Computed values

## a-Sn0.9Mg0.1O1.9 on top of GaN
r2SCAN results
remark: a learned potential made the glass
insulator density: 5.898 g/cm³
insulator's optical permittivity: 3.928

## a-Hf0.8Sc0.2O1.9 on top of GaN
r2SCAN results
remark: a learned potential made the glass
insulator density: 7.743 g/cm³
insulator's optical permittivity: 3.948

## a-In2Zn2O5 on top of GaN
r2SCAN results
remark: a learned potential made the glass
insulator density: 6.184 g/cm³
insulator's optical permittivity: 4.580

## amorphous Ta2O5 on 4H-SiC
r2SCAN results
remark: a learned potential made the glass
insulator density: 6.86 g/cm³
insulator's optical permittivity: 3.91

## amorphous La0.9Y0.1O1.09N0.27 on 4H-SiC
r2SCAN results
remark: a learned potential made the glass
insulator density: 5.74 g/cm³
insulator's optical permittivity: 4.67

## a-LuPO4 on top of 4H-SiC
r2SCAN results
remark: a learned potential made the glass
insulator density: 5.239 g/cm³
insulator's optical permittivity: 2.665

## amorphous BeSiO3 on SiGe
r2SCAN results
remark: a learned potential made the glass; this method failed its lab check
insulator density: 2.253 g/cm³
insulator's optical permittivity: 2.289

## amorphous Pr0.6Mg0.4O1.3 on GaN
r2SCAN results
remark: a learned potential made the glass
insulator density: 5.378 g/cm³
insulator's optical permittivity: 3.788

## a-Zr0.8Hf0.2O2 on top of 1L-MoTe2
r2SCAN results
remark: a learned potential made the glass; this method failed its lab check
insulator density: 6.106 g/cm³
insulator's optical permittivity: 4.510

## a-La0.7Zr0.3O1.65 on top of 4H-SiC
r2SCAN results
remark: a learned potential made the glass
insulator density: 5.916 g/cm³
insulator's optical permittivity: 4.278

## a-Zn0.7Hf0.3O1.3 on top of 4H-SiC
r2SCAN results
remark: a learned potential made the glass
insulator density: 6.991 g/cm³
insulator's optical permittivity: 4.045